When MgGaAlTe4 in I-4 (at 300 K) is calculated with r2SCAN+rVV10, the frequency below which heat is carried in 100 nm grains (50%) is 40 cm-1 and the frequency below which heat is carried in 100 nm grains (90%) is 77 cm-1.

We ran r2SCAN+U on CrSnAsO6 in P42nm (at 600 K) and found that its frequency below which heat is carried in 100 nm grains (50%) is 118 cm-1 and its frequency below which heat is carried in 100 nm grains (90%) is 282 cm-1.

When AcTiAsO2 in Cmcm (at 300 K) is calculated with r2SCAN, the frequency below which heat is carried in 100 nm grains (50%) is 87 cm-1 and the frequency below which heat is carried in 100 nm grains (90%) is 329 cm-1.

We ran r2SCAN on full-Heusler Fe2TaAl in Fm-3m (at 300 K) and found that its frequency below which heat is carried in 100 nm grains (50%) is 125 cm-1 and its frequency below which heat is carried in 100 nm grains (90%) is 277 cm-1.

When Ba2YInS5 in Cmc21 (at 600 K) is calculated with r2SCAN+rVV10, the frequency below which heat is carried in 100 nm grains (50%) is 49 cm-1 and the frequency below which heat is carried in 100 nm grains (90%) is 128 cm-1.

When YWN3 in Ama2 (at 300 K) is calculated with r2SCAN, the frequency below which heat is carried in 100 nm grains (50%) is 86 cm-1 and the frequency below which heat is carried in 100 nm grains (90%) is 279 cm-1.

When Li2BaSiSe4 in I-42m (at 600 K) is calculated with r2SCAN+rVV10, the frequency below which heat is carried in 100 nm grains (50%) is 49 cm-1 and the frequency below which heat is carried in 100 nm grains (90%) is 109 cm-1.

When ThGeO4 in I41/a (at 600 K) is calculated with r2SCAN, the frequency below which heat is carried in 100 nm grains (50%) is 71 cm-1 and the frequency below which heat is carried in 100 nm grains (90%) is 336 cm-1.